According to r²SCAN, ScAuS2 (No. 12) has a theoretical bandgap of 1.25 eV. According to r2SCAN + spin-orbit coupling, hole carriers in In4CuSbS8 (No. 160) (remark: The undoped crystal's own electrons and holes change the coefficient by 10 μV/K or more up to 10²⁰ per cm³ at 300 K, up to 10²⁰ at 600 K and up to 10²¹ at 900 K, and the second set's often at heavier doping and lower temperature too. Those values, of which some even have their sign reversed, hang on the gap, and on giving electrons and holes the same relaxation time. r2SCAN usually makes a gap too narrow. HSE06 gives these bands a gap of 0.36 eV) has a maximum PF/τ at 300 K of 21 ×10¹⁰ W/(m K² s), a maximum PF/τ at 600 K of 26 ×10¹⁰ W/(m K² s) and a maximum PF/τ at 900 K of 22 ×10¹⁰ W/(m K² s). At the r²SCAN level, Au5Sr2Ge (No. 107) shows a wavelength of the dip in reflectivity of 540 nm and a R_min at the reflectivity dip of 53 %. According to r²SCAN, Pt3MnSc2Si4 (No. 115) (remark: metallic, and in good metals electrons carry most of the heat) has a ratio of bulk modulus to shear modulus of 2.60, a longitudinal acoustic velocity of 5.17 km/s, a transverse sound velocity of 2.61 km/s, an average acoustic velocity of 2.92 km/s, a characteristic Debye temperature Θ of 345 K and a minimum lattice contribution to the thermal conductivity of 0.91 W m-1 K-1. According to HSE, N_i in AlIn2N3 (No. 36) has a (2+/+) level relative to the valence band maximum of 0.46 eV, a (2+/+) level's depth below the conduction band minimum of 1.60 eV, a (+/0) level relative to the valence band maximum of 1.96 eV and a donor ionization energy (+/0) of 0.10 eV. At the r2SCAN + spin-orbit coupling level, electrons in the conduction band of GaAgTeS (No. 9) shows a maximum PF/τ at 300 K of 1.4 ×10¹⁰ W/(m K² s), a maximum PF/τ at 600 K of 3.8 ×10¹⁰ W/(m K² s) and a maximum PF/τ at 900 K of 7.2 ×10¹⁰ W/(m K² s). At the r²SCAN level, Rb2PuP2O8 (No. 147) shows a heat of formation of -2.73 eV per atom. According to GGA-PBEsol, Pd2SrBaAs2 (No. 164) has an in-plane ρλ product of 11.47 10⁻¹⁶ Ω m², a product of resistivity and electron mean free path along the c direction of 48.31 10⁻¹⁶ Ω m², a Voigt-Reuss-Hill Poisson ratio ν_VRH of 0.319, a longitudinal acoustic velocity (polycrystalline average) of 4.004 km/s, a transverse wave speed cT in a polycrystalline solid of 2.062 km/s and a Debye temperature (elastic) of 237.9 K.